| crystal | symmetry | case | functional | result |
|---|---|---|---|---|
| Ta2TiWCo8 | P-4m2 | - | r²SCAN | calculated density 11.69 g/cc; average nearest-neighbor distance ⟨dNN⟩ 2.491 Å; lattice constant a 4.748 Å; c-axis lattice parameter 6.710 Å; average nearest-neighbor distance at the 16-coordinate Ti site 2.820 Å |
| monoclinic Co-Pt compound Co5Pt2 | C2/m | - | r²SCAN with spin–orbit coupling | magnetic anisotropy constant K 3.20 MJ/m³; magnetocrystalline anisotropy (MCA) 0.34 meV per magnetic atom; anisotropy field 5.8 T; κ (magnetic hardness) 1.43; theoretical maximum energy product 390 kJ/m³; spin magnetisation 1.40 T |
| monoclinic Mn-Fe-Co-Ga compound MnFeCo2Ga4 | C2/m | - | r²SCAN | per-atom electron population of the occupied Ga(4s) states 1.1; centroid of the occupied Ga 4s PDOS (EF = 0) -7.74 eV; per-atom electron population of the occupied Ga(4p) states 2.5; centroid of the occupied Ga 4p PDOS (EF = 0) -4.49 eV |
| BiGa2S4 | P4/nnc | As on S's site | HSE06 | (1+/0) defect level above the top of the valence band 0.70 eV; (1+/0) defect level below the bottom of the conduction band 2.60 eV; (0/1-) defect level above the top of the valence band 0.86 eV; (0/1-) defect level below the bottom of the conduction band 2.44 eV |